BaPdTlPb [Cmc21] by DFT-r2SCAN -> number of electrons in occupied 5p states per Ba atom 5.9, centre of gravity of the occupied Ba 5p states with respect to the Fermi energy -14.16 eV, number of electrons in occupied 4d states per Pd atom 9.4, centre of gravity of the occupied Pd 4d states with respect to the Fermi energy -2.76 eV, number of electrons in occupied 6s states per Tl atom 1.6, centre of gravity of the occupied Tl 6s states with respect to the Fermi energy -6.22 eV